With r2SCAN+rVV10, we obtain for amorphous Ge29Si21Te42Se8 (remark: a learned potential made the glass) a harmonic cV at 100 K of 0.192 J/(g K), a harmonic cV at 150 K of 0.228 J/(g K), a harmonic cV at 200 K of 0.248 J/(g K), a harmonic cV at 250 K of 0.260 J/(g K), a harmonic cV at 300 K of 0.267 J/(g K) and a harmonic cV at 400 K of 0.275 J/(g K).
With r2SCAN+rVV10, we obtain for amorphous SiBCaOxNy (Si:B:Ca = 58:21:21, O:N = 71:29) (remark: a learned potential made the glass) a harmonic cV at 100 K of 0.258 J/(g K), a harmonic cV at 150 K of 0.410 J/(g K), a harmonic cV at 200 K of 0.539 J/(g K), a harmonic cV at 250 K of 0.648 J/(g K), a harmonic cV at 300 K of 0.739 J/(g K) and a harmonic cV at 400 K of 0.878 J/(g K).
Calculations on amorphous Si38W62 with DFT-r2SCAN (remark: a learned potential made the glass) yield a harmonic cV at 500 K of 0.192 J/(g K) and a harmonic cV at 600 K of 0.195 J/(g K).
With r2SCAN+rVV10, we obtain for amorphous C0.95Si0.05 (mass density 3.450 g cm⁻³) (remark: a learned potential made the glass; the glass is under strong stress) a harmonic cV at 100 K of 0.0486 J/(g K), a harmonic cV at 150 K of 0.143 J/(g K), a harmonic cV at 200 K of 0.276 J/(g K), a harmonic cV at 250 K of 0.433 J/(g K), a harmonic cV at 300 K of 0.597 J/(g K) and a harmonic cV at 400 K of 0.898 J/(g K).
With DFT-r2SCAN, we obtain for amorphous B14Co74Si7Ti5 (remark: a learned potential made the glass) a harmonic cV at 500 K of 0.478 J/(g K) and a harmonic cV at 600 K of 0.485 J/(g K).
Calculations on amorphous Al0.39La0.37Mg0.24O1.38 with r2SCAN+rVV10 (remark: a learned potential made the glass) yield a harmonic cV at 500 K of 0.582 J/(g K) and a harmonic cV at 600 K of 0.603 J/(g K).
With r2SCAN+rVV10, we obtain for amorphous Hf89Zr11 oxide (remark: a learned potential made the glass) a harmonic cV at 100 K of 0.118 J/(g K), a harmonic cV at 150 K of 0.177 J/(g K), a harmonic cV at 200 K of 0.223 J/(g K), a harmonic cV at 250 K of 0.257 J/(g K), a harmonic cV at 300 K of 0.282 J/(g K) and a harmonic cV at 400 K of 0.315 J/(g K).
Calculations on amorphous B15Co19Fe61W5 with DFT-r2SCAN (remark: a learned potential made the glass) yield a harmonic cV at 500 K of 0.423 J/(g K) and a harmonic cV at 600 K of 0.429 J/(g K).
Calculations on amorphous Ag11S29Se60 with r2SCAN+rVV10 (remark: a learned potential made the glass) yield a harmonic cV at 100 K of 0.250 J/(g K), a harmonic cV at 150 K of 0.295 J/(g K), a harmonic cV at 200 K of 0.319 J/(g K), a harmonic cV at 250 K of 0.333 J/(g K), a harmonic cV at 300 K of 0.341 J/(g K) and a harmonic cV at 400 K of 0.350 J/(g K).
Calculations on amorphous As5Te49Se46 with r2SCAN+rVV10 (remark: a learned potential made the glass) yield a harmonic cV at 500 K of 0.240 J/(g K) and a harmonic cV at 600 K of 0.241 J/(g K).
With r2SCAN+rVV10, we obtain for amorphous B67Ca33 oxide (remark: a learned potential made the glass) a harmonic cV at 500 K of 1.06 J/(g K) and a harmonic cV at 600 K of 1.14 J/(g K).
Calculations on amorphous Sn0.65In0.21Zn0.14O1.76 with r2SCAN+rVV10 (remark: a learned potential made the glass) yield a harmonic cV at 500 K of 0.445 J/(g K) and a harmonic cV at 600 K of 0.459 J/(g K).
With r2SCAN+rVV10, we obtain for amorphous SiOxNy (O:N = 45:55) (remark: a learned potential made the glass) a harmonic cV at 100 K of 0.192 J/(g K), a harmonic cV at 150 K of 0.344 J/(g K), a harmonic cV at 200 K of 0.481 J/(g K), a harmonic cV at 250 K of 0.601 J/(g K), a harmonic cV at 300 K of 0.703 J/(g K) and a harmonic cV at 400 K of 0.858 J/(g K).
With r2SCAN+rVV10, we obtain for amorphous Sn53Ga38Zn9 oxide (remark: a learned potential made the glass) a harmonic cV at 100 K of 0.171 J/(g K), a harmonic cV at 150 K of 0.257 J/(g K), a harmonic cV at 200 K of 0.326 J/(g K), a harmonic cV at 250 K of 0.377 J/(g K), a harmonic cV at 300 K of 0.415 J/(g K) and a harmonic cV at 400 K of 0.464 J/(g K).
Calculations on amorphous Si0.61Mg0.39O1.61 with r2SCAN+rVV10 (remark: a learned potential made the glass) yield a harmonic cV at 100 K of 0.275 J/(g K), a harmonic cV at 150 K of 0.444 J/(g K), a harmonic cV at 200 K of 0.584 J/(g K), a harmonic cV at 250 K of 0.697 J/(g K), a harmonic cV at 300 K of 0.789 J/(g K) and a harmonic cV at 400 K of 0.922 J/(g K).
With r2SCAN+rVV10, we obtain for amorphous HfYOxNy (Hf:Y = 67:33, O:N = 72:28) (remark: a learned potential made the glass) a harmonic cV at 500 K of 0.337 J/(g K) and a harmonic cV at 600 K of 0.348 J/(g K).
With r2SCAN+rVV10, we obtain for amorphous As27Ge21Se34Si18 (remark: a learned potential made the glass) a harmonic cV at 500 K of 0.358 J/(g K) and a harmonic cV at 600 K of 0.362 J/(g K).
Calculations on amorphous B17Fe70Si13 with DFT-r2SCAN (remark: a learned potential made the glass) yield a harmonic cV at 100 K of 0.237 J/(g K), a harmonic cV at 150 K of 0.345 J/(g K), a harmonic cV at 200 K of 0.410 J/(g K), a harmonic cV at 250 K of 0.451 J/(g K), a harmonic cV at 300 K of 0.478 J/(g K) and a harmonic cV at 400 K of 0.509 J/(g K).
With r2SCAN+rVV10, we obtain for amorphous Hf67Al18La15 oxide (remark: a learned potential made the glass) a harmonic cV at 100 K of 0.128 J/(g K), a harmonic cV at 150 K of 0.190 J/(g K), a harmonic cV at 200 K of 0.240 J/(g K), a harmonic cV at 250 K of 0.277 J/(g K), a harmonic cV at 300 K of 0.305 J/(g K) and a harmonic cV at 400 K of 0.340 J/(g K).
With r2SCAN+rVV10, we obtain for amorphous B52Si22Al16Zn10 oxide (remark: a learned potential made the glass) a harmonic cV at 100 K of 0.291 J/(g K), a harmonic cV at 150 K of 0.437 J/(g K), a harmonic cV at 200 K of 0.563 J/(g K), a harmonic cV at 250 K of 0.671 J/(g K), a harmonic cV at 300 K of 0.764 J/(g K) and a harmonic cV at 400 K of 0.909 J/(g K).
With r2SCAN+rVV10, we obtain for amorphous Hf52Y48 oxide (remark: a learned potential made the glass) a harmonic cV at 500 K of 0.381 J/(g K) and a harmonic cV at 600 K of 0.393 J/(g K).
With r2SCAN+rVV10, we obtain for amorphous B–C–N–H (18 at.% B, 60 at.% C, 17 at.% N and 5 at.% H, mass density 2.467 g cm⁻³) (remark: a learned potential made the glass) a harmonic cV at 100 K of 0.132 J/(g K), a harmonic cV at 150 K of 0.285 J/(g K), a harmonic cV at 200 K of 0.459 J/(g K), a harmonic cV at 250 K of 0.636 J/(g K), a harmonic cV at 300 K of 0.804 J/(g K) and a harmonic cV at 400 K of 1.10 J/(g K).
With r2SCAN+rVV10, we obtain for amorphous B–N–H (67 at.% B, 9 at.% N and 24 at.% H, mass density 1.426 g cm⁻³) (remark: a learned potential made the glass) a harmonic cV at 100 K of 0.216 J/(g K), a harmonic cV at 150 K of 0.436 J/(g K), a harmonic cV at 200 K of 0.696 J/(g K), a harmonic cV at 250 K of 0.960 J/(g K), a harmonic cV at 300 K of 1.20 J/(g K) and a harmonic cV at 400 K of 1.59 J/(g K).
With DFT-r2SCAN, we obtain for amorphous Cu0.5Hf0.5 (remark: a learned potential made the glass) a harmonic cV at 100 K of 0.151 J/(g K), a harmonic cV at 150 K of 0.177 J/(g K), a harmonic cV at 200 K of 0.189 J/(g K), a harmonic cV at 250 K of 0.195 J/(g K), a harmonic cV at 300 K of 0.198 J/(g K) and a harmonic cV at 400 K of 0.201 J/(g K).
Calculations on amorphous Ta0.61Nb0.17Bi0.11Ge0.11O2.335 with r2SCAN+rVV10 (remark: a learned potential made the glass) yield a harmonic cV at 100 K of 0.142 J/(g K), a harmonic cV at 150 K of 0.205 J/(g K), a harmonic cV at 200 K of 0.253 J/(g K), a harmonic cV at 250 K of 0.290 J/(g K), a harmonic cV at 300 K of 0.318 J/(g K) and a harmonic cV at 400 K of 0.354 J/(g K).
With r2SCAN+rVV10, we obtain for amorphous Si–C–N–H (60 at.% Si, 10 at.% C, 11 at.% N and 19 at.% H, mass density 2.290 g cm⁻³) (remark: a learned potential made the glass; the alloy has partly unmixed) a harmonic cV at 100 K of 0.279 J/(g K), a harmonic cV at 150 K of 0.452 J/(g K), a harmonic cV at 200 K of 0.593 J/(g K), a harmonic cV at 250 K of 0.704 J/(g K), a harmonic cV at 300 K of 0.790 J/(g K) and a harmonic cV at 400 K of 0.910 J/(g K).
With r2SCAN+rVV10, we obtain for amorphous Ge34Se31Te35 (remark: a learned potential made the glass) a harmonic cV at 500 K of 0.262 J/(g K) and a harmonic cV at 600 K of 0.263 J/(g K).
Calculations on amorphous B28Co58Ta5W9 with DFT-r2SCAN (remark: a learned potential made the glass) yield a harmonic cV at 500 K of 0.369 J/(g K) and a harmonic cV at 600 K of 0.377 J/(g K).
Calculations on amorphous As44Ge20Se36 with r2SCAN+rVV10 (remark: a learned potential made the glass) yield a harmonic cV at 100 K of 0.219 J/(g K), a harmonic cV at 150 K of 0.267 J/(g K), a harmonic cV at 200 K of 0.291 J/(g K), a harmonic cV at 250 K of 0.303 J/(g K), a harmonic cV at 300 K of 0.310 J/(g K) and a harmonic cV at 400 K of 0.318 J/(g K).
Calculations on amorphous As15Sb19Se66 with r2SCAN+rVV10 (remark: a learned potential made the glass) yield a harmonic cV at 500 K of 0.284 J/(g K) and a harmonic cV at 600 K of 0.285 J/(g K).
Calculations on amorphous SiBLaOxNy (Si:B:La = 68:17:15, O:N = 40:60) with r2SCAN+rVV10 (remark: a learned potential made the glass) yield a harmonic cV at 100 K of 0.184 J/(g K), a harmonic cV at 150 K of 0.298 J/(g K), a harmonic cV at 200 K of 0.400 J/(g K), a harmonic cV at 250 K of 0.488 J/(g K), a harmonic cV at 300 K of 0.563 J/(g K) and a harmonic cV at 400 K of 0.675 J/(g K).
With r2SCAN+rVV10, we obtain for amorphous Si–C–H (9 at.% Si, 54 at.% C and 37 at.% H, mass density 2.378 g cm⁻³) (remark: a learned potential made the glass; the glass is under strong stress) a harmonic cV at 500 K of 1.42 J/(g K) and a harmonic cV at 600 K of 1.62 J/(g K).